{"compound": "RuVSi", "space_group": "F-43m", "method": "WC", "unit cell volume (12 atoms) [Å³]": 182.0}
{"compound": "CuPdSi3Ge", "space_group": "R3m", "method": "PET-OMat-S (machine-learned potential)", "volume of the conventional unit cell (hexagonal axes, Z = 3) [Å³]": 291.8}
{"compound": "anti-litharge CuI", "method": "vdW-DF-cx", "volume of the unit cell [Å³]": 102.2, "number of formula units Z": 2}
{"compound": "AlSi2O6", "space_group": "C222", "method": "DFT (PBEsol)", "conventional cell volume (Z = 2) [Å³]": 271.6}
{"compound": "Mo3WSi8", "space_group": "Immm", "method": "CHGNet 0.3.0 (machine-learned potential)", "volume of the unit cell [Å³]": 326.9, "number of formula units Z": 2}
{"compound": "AuCaBa2", "space_group": "Amm2", "method": "MACE-MPA-0 (machine-learned potential)", "remark": "doubtful: it relaxed to a cell whose proportions differ from the given one's by over 8%", "unit-cell volume (Z = 2) [Å³]": 351.9}
{"compound": "NiNb8", "space_group": "I4/mmm", "method": "MACE-MPA-0 (machine-learned potential)", "volume of the unit cell (Z = 2) [Å³]": 312.4}
{"compound": "ZrWSe2Te2", "space_group": "P3m1", "method": "rev-vdW-DF2", "unit cell volume [Å³]": 302.2, "number of formula units Z": 2, "volume per atom [Å³]": 25.19}
{"compound": "HfPdGa", "space_group": "P-62m", "method": "r²SCAN+SOC", "cell volume V (9 atoms) [Å³]": 153.4}
{"compound": "NiCaGeSi2", "space_group": "I4mm", "method": "r2SCAN meta-GGA", "conventional cell volume (Z = 2) [Å³]": 165.8, "volume per atom [Å³]": 16.58}
{"compound": "YPtAuAg", "space_group": "I-4m2", "method": "r²SCAN+rVV10", "volume of the conventional unit cell (Z = 2) [Å³]": 147.4}
{"compound": "Co2Cs7Cl6F5", "space_group": "P4/mmm", "method": "r2SCAN meta-GGA", "unit cell volume (Z = 1) [Å³]": 555.8, "volume per atom [Å³]": 27.79}